DFT results

With revTPSS, we obtain for NbCoNiAl intermetallic in F-43m (remark: doubtful: the cell isn't fully relaxed) a unit cell volume (16 atoms) of 207.2 Å³ and a volume per atom of 12.95 Å³.